- ScSbS3 in No. 11: r2SCAN+rVV10 shear modulus 19 GPa, Young's modulus 49 GPa